Simulation summary

TiSi2C3 (I-4m2) | PBEsol | ΔH$_f$: -0.11 eV atom⁻¹
ThPI (Pmmn) | r²SCAN+D4 | ΔH$_f$: -1.42 eV atom⁻¹
Pd$_2$ZrIn (Fm$\bar{3}$m) | PBE | ΔH$_f$: -0.70 eV atom⁻¹
spinel HgAl$_2$S$_4$ | HSE06 | ΔH$_f$: -0.96 eV atom⁻¹
CsGeBr3 (Cmcm) | r²SCAN+rVV10 | ΔH$_f$: -1.24 eV atom⁻¹
ScAu$_2$Mg (Fm$\bar{3}$m) | PET-OMAD-S (machine-learned potential) | ΔH$_f$: -0.77 eV atom⁻¹
Au$_2$Be (I4/mmm) | r2SCAN | ΔH$_f$: -0.12 eV atom⁻¹
ScInOBr$_2$ (Pmmn) | r²SCAN+rVV10 | ΔH$_f$: -2.08 eV atom⁻¹
LiZnSb (P4/nmm) | SevenNet-0 (machine-learned potential) | ΔH$_f$: -0.33 eV atom⁻¹
Na$_2$LuSbTe$_4$ (P2/m) | r²SCAN+D3 | ΔH$_f$: -1.02 eV atom⁻¹
Ge (P6$_3$/mcm) | PBE | ΔH$_f$: 0.24 eV atom⁻¹
TlInBr2 (Pmma) | optB86b-vdW | ΔH$_f$: -0.77 eV atom⁻¹